Calculated properties

When FeCoNi [I4mm] is calculated with EAM (force field), the volume of the conventional unit cell is 67.22 Å³ and the number of formula units Z is 2.

When HfFeNiO5 [Pbca] is calculated with r²SCAN+U, the unit cell volume (64 atoms) is 704.0 Å³.

When Al2GaP2As [Cm] is calculated with SevenNet-l3i5 (machine-learned potential), the volume of the unit cell (24 atoms) is 519.0 Å³ and the volume per atom is 21.62 Å³.

When Ag5AuO4 [C2/m] is calculated with PBEsol, the unit cell volume is 319.5 Å³ and the number of atoms in the cell is 20.

When Zn2Al [Cmcm] is calculated with SOGGA, the unit cell volume is 182.9 Å³ and the number of formula units Z is 4.

When CsYTl2I6 [R3] is calculated with PBEsol, the conventional cell volume (hexagonal axes, 30 atoms) is 1426 Å³.

We ran r2SCAN on Pt2Ni3Co3 [R-3m] and found that its volume of the conventional unit cell (hexagonal axes, Z = 3) is 287.3 Å³ and its volume per atom is 11.97 Å³.

When Cr2CAs [P63/mmc] is calculated with r2SCAN, the conventional cell volume is 95.52 Å³ and the number of formula units Z is 2.

When HfSSe [P3m1] is calculated with MACE-MPA-0+D3(BJ) (machine-learned potential), the volume of the conventional unit cell (3 atoms) is 68.22 Å³.

We ran r2SCAN on CoFe2CrP2 [Pmc21] and found that its unit-cell volume (12 atoms) is 136.2 Å³.

When Cr4Mo3V2 [P-3m1] is calculated with PBEsol, the unit cell volume (9 atoms) is 116.5 Å³.

When NaCl-type sodium hydride is calculated with LDA, the unit-cell volume is 103.3 Å³ and the number of formula units Z is 4.

We ran PET-OMAD-S (machine-learned potential) on GaPd6Zr [Amm2] and found that its volume of the conventional unit cell is 720.4 Å³ and its number of formula units Z is 6.

When SnMn16Ge [C2/m] is calculated with r2SCAN, the unit cell volume is 403.4 Å³ and the number of formula units Z is 2.

When SnAs2O7 [P21/c] is calculated with r²SCANh, the unit-cell volume is 678.8 Å³, the number of atoms in the cell is 40 and the volume per atom is 16.97 Å³.

We ran PET-OMat-S (machine-learned potential) on Li4Cl3Br [Pm-3m] and found that its unit cell volume is 144.3 Å³, its number of formula units Z is 1 and its volume per atom is 18.04 Å³.

We ran r2SCAN on Mg3AuAg2 [P4/mmm] and found that its unit-cell volume is 106.5 Å³ and its number of atoms in the cell is 6.

When PbSnSi3CGe4 [Cm] is calculated with r2SCAN, the unit cell volume is 432.1 Å³, the number of formula units Z is 2 and the volume per atom is 21.61 Å³.

When ZnRbSb [P-6m2] is calculated with LDA, the cell volume (3 atoms) is 92.91 Å³ and the volume per atom is 30.97 Å³.

When SrTaNO2 [P4mm] is calculated with SCAN, the cell volume (Z = 1) is 67.76 Å³ and the volume per atom is 13.55 Å³.

We ran PBEsol on RuTiO3 [P21/m] and found that its volume of the conventional unit cell is 115.1 Å³ and its number of formula units Z is 2.

We ran r²SCAN+D3(BJ) on Li2H4O2BrI [Pmm2] and found that its unit-cell volume (Z = 1) is 138.1 Å³.

We ran MACE-MPA-0 (machine-learned potential) on Sn3GaSc2 [I41/amd] and found that its cell volume V (24 atoms) is 539.5 Å³.

When ReCs3O4 [I-42m] is calculated with PBEsol, the unit-cell volume is 373.9 Å³ and the number of atoms in the cell is 16.

When Mg3Ba2O5 [Immm] is calculated with r2SCAN, the unit-cell volume is 2355 Å³, the number of formula units Z is 16 and the volume per atom is 14.72 Å³.

We ran r2SCAN on Ti4IrAg [P4/mmm] and found that its conventional cell volume (6 atoms) is 97.76 Å³.

When CdLiCl3 [Cmc21] is calculated with rev-vdW-DF2, the unit cell volume is 468.6 Å³ and the number of formula units Z is 4.

We ran MACE-MPA-0 (machine-learned potential) on Cu5Mn [Cmmm] and found that its conventional cell volume (Z = 2) is 149.5 Å³ and its volume per atom is 12.46 Å³.

We ran PBE on TiYLa2O6 [P3m1] and found that its volume of the unit cell is 141.2 Å³ and its number of formula units Z is 1.

We ran r2SCAN on Li2PrAlO4 [I-42m] and found that its conventional cell volume (16 atoms) is 176.0 Å³.

We ran PBE on Cd2AsCl [P3m1] and found that its unit cell volume (Z = 1) is 123.8 Å³.

We ran r²SCAN+rVV10 on SnMoS2Se2 [Pm] and found that its volume of the conventional unit cell is 136.8 Å³ and its number of formula units Z is 1.